First-principles data

r²SCAN run on GaIrNiCo [F-43m] finished: d_NN(Co–Ga) = 2.53 Å, d_NN(Co–Ni) = 2.53 Å, d_NN(Ni–Ir) = 2.53 Å
r²SCAN run on ZnSr2 [I4/mmm] finished: cohesive energy E_c = 1.82 eV per atom, density = 3.56 g/cm3
r²SCAN run on Ti2Mg3O7 [Cmc21] finished: square root of the per-axis mean-square displacement (MSD) of Mg at 298 K = 0.082 Å, square root of the per-axis mean-square displacement (MSD) of Ti at 298 K = 0.064 Å, square root of the per-axis mean-square displacement (MSD) of O at 298 K = 0.076 Å
r²SCAN+rVV10 with HSE06 band edges run on ditin trioxide [R-3], carbon incorporated on the oxygen sublattice, at the defect's most favorable μ limit finished: formation energy E_f of the defect with charge -1 for a Fermi level at the top of the valence band = 5.36 eV, formation energy E_f of the defect with charge -2 for a Fermi level at the top of the valence band = 7.04 eV
r²SCAN with HSE06 band edges run on K2LiAlP2 [Ibam], Tm on Li's site, in the growth that favours it most finished: formation energy with the Fermi level at midgap = 1.67 eV
r²SCAN run on LaAuRuO4 [Pmc21] finished: maximum local magnetic moment = 1.39 μ_B, volume magnetization μ_0M = 0.00 T, absolute DOS spin polarization at E_F = 0.00 %, lowest energy among non-FM spin configurations, referenced to FM = -98 meV per magnetic atom
r²SCAN run on Cu6AuIn [P-6m2] finished: D(E_F) with spin-orbit interaction = 0.25 per eV per atom
GGA-PBEsol run on ordered AlAs0.5Sb0.5 [Aem2] finished: atomic volume = 25.9 A^3/atom
N12 run on orthorhombic-I hafnium(IV) oxide, (010)-oriented surface, 5.0 Å thick finished: surface electron affinity = 3.17 eV [measured: HfO2 (phase not stated): surface electron affinity 2.5 eV]
GGA-PBEsol run on IrSc6Sb2 [P-62m], (10-10)-oriented surface, 13.2 Å thick finished: work function = 3.31 eV
HSE run on amorphous TeO2, V on Te's site (remark: this method missed its lab check; a learned potential made the glass; only 2 of 6 sites gave a value) finished: spread (1σ) across sites of the vertical defect level above E_v for charge -2 to -1 = 0.03 eV
PBEsol+DMFT at 600 K with a fixed double counting, paramagnetic run on CoMn2Ge [I-4m2] finished: DMFT-calculated electronic gap of the paramagnet = 0.0 eV, maximum DMFT instantaneous local moment √⟨m_z²⟩ = 3.21 μ_B, largest persistent on-site moment along one axis in the paramagnetic DMFT solution = 2.90 μ_B
r²SCAN+rVV10 run on Pb2AsAt [R-3m] finished: real part of the dielectric function at 633 nm = 27, imaginary part of the dielectric constant at a wavelength of 633 nm = 26
rVV10 run on AgAuN4Te2 [P-1] (remark: without LO-TO splitting) finished: top zone-centre optical mode = 2293 cm^-1
r²SCAN run on Mo4W2TaTi2 [C2/m] finished: energy width ΔE of the hyperbolic window = 0.00 eV, average imaginary part of the interband relative permittivity (800–2500 nm) = 43
GGA-PBEsol run on Ir6TiNb [P-6m2] finished: density of states within about 0.2 eV of the Fermi energy = 0.552 states/eV per atom